At the DFT-r2SCAN level, monoclinic Al1 Te3 Y1 in P2$_1$/m shows a unit cell volume (Z = 2) of 362.1 Å³.
According to CHGNet 0.3.0 (machine-learned potential), trigonal Be1 Se2 Te1 Zn2 in P3m1 has a volume of the conventional unit cell (6 atoms) of 138.7 Å³.
At the DFT-r2SCAN level, Ti3VO4 in Pm-3n shows a volume of the unit cell (48 atoms) of 518.9 Å³.
According to DFT-PBEsol, tetragonal Cd1 Pd6 Pt1 in P4/mmm has a cell volume of 120.5 Å³ and a number of atoms in the cell of 8.
At the r2SCAN+rVV10 level, monoclinic Cl5 In1 Pu1 in C2/c shows a cell volume of 825.4 Å³ and a number of atoms in the cell of 28.
According to DFT-PBEsol, trigonal Cl6 In1 Pb1 Sc1 in P312 has a cell volume V (9 atoms) of 277.0 Å³.
At the r2SCAN+rVV10 level, tetragonal Al2 Co3 Zr1 in P4/mmm shows a cell volume V (Z = 1) of 75.95 Å³ and a volume per atom of 12.66 Å³.
According to DFT-PBEsol, K4Cd4As2BiSb in I4mm has a unit cell volume of 704.7 Å³ and a number of formula units Z of 2.
At the DFT-PBE level, monoclinic Al1 As1 Ga2 N4 in Pm shows a volume of the unit cell (8 atoms) of 98.54 Å³.
According to PET-OMAD-S (machine-learned potential), monoclinic Pb2 Se1 Te1 in P2/m has a cell volume of 370.6 Å³ and a number of formula units Z of 3.
At the DFT-r2SCAN level, cubic Ba2 Bi1 Fe1 O6 in Fm$\bar{3}$m (remark: not the ground state) shows a cell volume V of 570.2 Å³ and a number of atoms in the cell of 40.
At the DFT-PBEsol level, rock-salt InP shows a volume of the conventional unit cell (Z = 4) of 162.2 Å³.